{"formula": "VF2", "sg": "Pbca", "xc": "HSE", "calculated electronic band gap [eV]": 3.98}
{"formula": "C14H8ClCrHgNO3", "sg": "P2_1, monoclinic", "xc": "r2SCAN+rVV10 shifted to the HSE06 gap", "589 nm refractive index for polarization 27° off the c-axis": 2.01, "refractive index along the b axis at 589 nm": 2.03, "RI at 589 nm (vibration direction 18° from a)": 2.07}